Computed values

| crystal | space group | functional | result |
|---|---|---|---|
| FePt8Cu2 | C2/m | r²SCAN | iron 3d density of states at the Fermi energy per eV per iron atom 0.54; platinum 5d density of states at the Fermi energy per eV per platinum atom 0.84; copper 3d density of states at the Fermi energy per eV per copper atom 0.24 |
| Pr2BiO2 | I4/mmm | r²SCAN | praseodymium 5d density of states at the Fermi energy per eV per praseodymium atom 0.060; bismuth 6s density of states at the Fermi energy per eV per bismuth atom 0.012; bismuth 6p density of states at the Fermi energy per eV per bismuth atom 0.51; oxygen 2p density of states at the Fermi energy per eV per oxygen atom 0.014 |
| ScZr4Cu | P4/mmm | r²SCAN | scandium 3d density of states at the Fermi energy per eV per scandium atom 1.17; zirconium 4d density of states at the Fermi energy per eV per zirconium atom 0.91; copper 3d density of states at the Fermi energy per eV per copper atom 0.11 |
| Ti2NbAuN | P4/mmm | r²SCAN | titanium 3d density of states at the Fermi energy per eV per titanium atom 0.65; niobium 4d density of states at the Fermi energy per eV per niobium atom 0.77; gold 5d density of states at the Fermi energy per eV per gold atom 0.12; nitrogen 2p density of states at the Fermi energy per eV per nitrogen atom 0.034 |
| Ti4Ru5Ga | P4/mmm | r²SCAN | titanium 3d density of states at the Fermi energy per eV per titanium atom 0.17; ruthenium 4d density of states at the Fermi energy per eV per ruthenium atom 0.14; gallium 4s density of states at the Fermi energy per eV per gallium atom 0.005; gallium 4p density of states at the Fermi energy per eV per gallium atom 0.15 |
| WNi4Pt4 | I4/mmm | r²SCAN | tungsten 5d density of states at the Fermi energy per eV per tungsten atom 0.63; nickel 3d density of states at the Fermi energy per eV per nickel atom 1.37; platinum 5d density of states at the Fermi energy per eV per platinum atom 0.55 |
| CuPdO2 | Pmmm | r2SCAN+U | copper 3d density of states at the Fermi energy per eV per copper atom 0.022; palladium 4d density of states at the Fermi energy per eV per palladium atom 0.33; oxygen 2p density of states at the Fermi energy per eV per oxygen atom 0.063 |
| LiMg2In3 | Cmmm | r²SCAN | indium 5s density of states at the Fermi energy per eV per indium atom 0.099; indium 5p density of states at the Fermi energy per eV per indium atom 0.43 |
| ScMg2Au3 | P-3m1 | r²SCAN | scandium 3d density of states at the Fermi energy per eV per scandium atom 0.96; gold 5d density of states at the Fermi energy per eV per gold atom 0.064 |
| Sc2TiPt3 | Immm | r²SCAN | scandium 3d density of states at the Fermi energy per eV per scandium atom 0.49; titanium 3d density of states at the Fermi energy per eV per titanium atom 0.57; platinum 5d density of states at the Fermi energy per eV per platinum atom 0.10 |
| Sr4Pt3Ag | Pmm2 | r²SCAN | strontium 4d density of states at the Fermi energy per eV per strontium atom 0.24; platinum 5d density of states at the Fermi energy per eV per platinum atom 0.087; silver 4d density of states at the Fermi energy per eV per silver atom 0.015 |
| Y3Ir2Cu2Si4 | Immm | r²SCAN | yttrium 4d density of states at the Fermi energy per eV per yttrium atom 0.91; iridium 5d density of states at the Fermi energy per eV per iridium atom 0.26; copper 3d density of states at the Fermi energy per eV per copper atom 0.099; silicon 3p density of states at the Fermi energy per eV per silicon atom 0.24 |